At the r2SCAN+rVV10 level, SnRb2As2Se6 in P-3 shows a magnetic moment per formula unit of 0.00 μB.

According to DFT (PBEsol), MnCo5Pt2 in I4/mmm (remark: another spin order may be lower) has a magnetic moment per formula unit of 11.59 μB.

According to r2SCAN+rVV10, Ni2Sb2Se5 in P-3m1 has a magnetic moment per formula unit of 0.00 μB.

According to DFT (r2SCAN), OsLaRa2O6 in Fm-3m (remark: other calculations of this phase find no net moment) has a magnetic moment per formula unit of 3.0 μB.

According to DFT (r2SCAN), orthorhombic CoMnSi in Pnma has a magnetic moment per formula unit of 4.0 μB.

According to DFT (PBE), BaCs5As2I in Cccm has a magnetic moment per formula unit of 0.00 μB.

At the DFT (r2SCAN) level, Au2BaSiSe4 in I222 shows a magnetic moment per formula unit of 0.00 μB.

At the DFT (r2SCAN) level, Pt2LiGe in I4/mcm shows a magnetic moment per formula unit of 0.00 μB.

According to r2SCAN+rVV10, BaSnPoO6 in P312 has a magnetic moment per formula unit of 0.00 μB.

At the DFT (r2SCAN) level, ScCuS2 in P-3m1 shows a magnetic moment per formula unit of 0.00 μB.

According to DFT (r2SCAN), AlAg3Ni3Ru in R3m (remark: another spin order may be lower) has a magnetic moment per formula unit of 2.82 μB.

According to r2SCAN+rVV10, InSb3S6 in Cmc2_1 has a magnetic moment per formula unit of 0.00 μB.

At the RPBE level, inverse Heusler GaCoFe2 shows a magnetic moment per formula unit of 5.66 μB.

At the DFT (LDA) level, Ag5Ni3 in Cmmm (remark: other calculations of this phase find no net moment) shows a magnetic moment per formula unit of 0.50 μB.

According to HISS, PdCrP in P-62m has a magnetic moment per formula unit of 3.21 μB.

According to r2SCAN+rVV10, CaSrSi2P4 in I-4 has a magnetic moment per formula unit of 0.00 μB.